Calculated properties

r2SCAN gives Li₂Ge₂O₅ (space group Ccc2) a conventional cell volume (36 atoms) of 450.7 Å³. PBEsol gives CrTaN2 (space group Cm) (remark: not the ground state) a conventional cell volume of 87.53 Å³ and a number of formula units Z of 2. r2SCAN predicts that La₂NiPt (space group Amm2) has a conventional cell volume (8 atoms) of 193.3 Å³. MACE-MPA-0 (machine-learned potential) predicts that LuHf₃Pd₄ (space group Cm) has a conventional cell volume of 308.5 Å³, a number of atoms in the cell of 16 and a volume per atom of 19.28 Å³. r2SCAN gives MoB₄ (space group R-3m) a conventional cell volume (hexagonal axes, 15 atoms) of 123.9 Å³. r2SCAN predicts that CePaSe₂ (space group R-3m) has a conventional cell volume (hexagonal axes, 12 atoms) of 309.0 Å³. PBEsol predicts that full-Heusler Ni₂MnSn has a conventional cell volume (16 atoms) of 211.9 Å³ and a volume per atom of 13.24 Å³. HSE06 gives RhAg₂CuAl₄ (space group P3m1) a conventional cell volume (8 atoms) of 125.5 Å³.